Computed values

- BeZnSeTe (P3m1, trigonal): PET-OMat-S+D3(BJ) (machine-learned potential) minimum optical phonon frequency ω_min at the Γ point (imaginary modes negative) 55.21 cm^-1
- cubic perovskite CsCdBr3: GGA-PBEsol minimum optical phonon frequency ω_min at the Γ point (imaginary modes negative) 33.05 cm^-1
- ScInN2 (R3m, rhombohedral): MACE-MPA-0+D3(BJ) (machine-learned potential) minimum optical phonon frequency ω_min at the Γ point (imaginary modes negative) 97.66 cm^-1
- Sc3AgN (Pm-3m, cubic): GGA-PBEsol minimum optical phonon frequency ω_min at the Γ point (imaginary modes negative) 118.6 cm^-1
- BiSbSe2Te (P2/m, monoclinic): PET-OMat-S+D3(BJ) (machine-learned potential) minimum optical phonon frequency ω_min at the Γ point (imaginary modes negative) 36.70 cm^-1
- InAl2NAs2 (I-4m2, tetragonal): GGA-PBEsol minimum optical phonon frequency ω_min at the Γ point (imaginary modes negative) 53.35 cm^-1
- antifluorite K2S: GGA-PBEsol minimum optical phonon frequency ω_min at the Γ point (imaginary modes negative) 128.5 cm^-1, κ_l,avg (300 K) 3.887 W/(m K), direction-averaged lattice contribution to the thermal conductivity at 300 K with every element isotopically pure 3.915 W/(m K)
- TiCuAl4 (I4/mmm): GGA-PBEsol minimum optical phonon frequency ω_min at the Γ point (imaginary modes negative) 24.21 cm^-1